Mn6IrAu intermetallic in P-6m2 was studied in DFT (r2SCAN), where its unit cell volume (8 atoms) equals 93.93 Å³ and its volume per atom equals 11.74 Å³.
Within rigid-ion Morse (force field), SnSi3O8 in C2 is found to have a unit cell volume of 354.5 Å³ and a number of formula units Z of 2.